{"compound": "Ag₂BaSb₂", "space_group": "P4/nmm", "method": "r²SCAN+rVV10", "Fermi-level DOS including spin-orbit effects [per eV per atom]": 0.33}